First-principles data

formula	space group	theory	remark	result
TaHSe2	R3m	r²SCAN+rVV10	-	E_above_hull 0.0 meV/atom; cohesive energy of the solid 4.88 eV atom⁻¹; calculated density 8.31 g/cc; ΔHf (incl. SOC) -0.852 eV atom⁻¹
BaAcGaS4	P21/m	r²SCAN+rVV10	-	E_above_hull 0.0 meV/atom; cohesive energy of the solid 5.05 eV atom⁻¹; calculated density 5.04 g/cc; ΔHf (incl. SOC) -1.988 eV atom⁻¹
GaSbTe3	P21/m	r²SCAN+rVV10	-	E_above_hull 45 meV/atom; cohesive energy of the solid 2.88 eV atom⁻¹; calculated density 5.74 g/cc; ΔHf (incl. SOC) -0.201 eV atom⁻¹
La5V3O7Se6	Pmmn	r²SCAN	One compound that might be among its lowest competing phases, La13V7O15Se16 (space group Cmc2_1, with 102 atoms in its primitive cell), went uncalculated, so the energy above the hull may be too low	E_above_hull 0.0 meV/atom